Simulation summary

DFT-r2SCAN gives CsScCdI6 (space group P312) (remark: doubtful) a hole eff. mass (directional harmonic avg.) of 1.766 m_0.

r2SCAN+rVV10 gives Si–O–N glass (40.2 at.% Si, 18.5 at.% O and 41.3 at.% N) (remark: a learned potential made the glass) an amorphous limit of thermal conductivity (Cahill–Pohl) at 300 K of 1.5 W/m·K, a high-temperature k_min from the Cahill model of 2.1 W/m·K, a longitudinal elastic wave speed of 9.05 km/s and a S-wave velocity of 5.23 km/s.

DFT-r2SCAN gives the Ti3P-type Ta₃Si (001) surface (terminated by Ta (out of TaSi), with Si (out of TaSi) and Ta beneath) a perpendicular relaxation of the outermost tantalum atoms away from the slab's central plane of -0.33 angstrom.

r2SCAN+rVV10 and r2SCAN gives BaGa₂GeSe₆ (BGGSe) (space group P1) an average ħω_LO of 16 meV.